Simulation summary

tetragonal MgPd2Sc3 in #123 was studied in r2SCAN, where its states at the Fermi level per eV per atom of its element (Sc 3d) equals 0.79 and its states at the Fermi level per eV per atom of its element (Pd 4d) equals 0.18.
rhombohedral Rh2Ta3V3 in #155 was studied in r2SCAN, where its states at the Fermi level per eV per atom of its element (Ta 5d) equals 0.29, its states at the Fermi level per eV per atom of its element (V 3d) equals 0.68 and its states at the Fermi level per eV per atom of its element (Rh 4d) equals 0.27.
rhombohedral Al9CaLa2 in #166 was studied in r2SCAN, where its states at the Fermi level per eV per atom of its element (Ca 3d) equals 0.24, its states at the Fermi level per eV per atom of its element (La 5d) equals 0.80, its states at the Fermi level per eV per atom of its element (La 4f) equals 0.14 and its states at the Fermi level per eV per atom of its element (Al 3p) equals 0.29.
cubic AlGd3O in #221 was studied in r2SCAN, where its states at the Fermi level per eV per atom of its element (Gd 5d) equals 0.47, its states at the Fermi level per eV per atom of its element (Gd 4f) equals 0.045, its states at the Fermi level per eV per atom of its element (Al 3p) equals 0.090 and its states at the Fermi level per eV per atom of its element (O 2p) equals 0.049.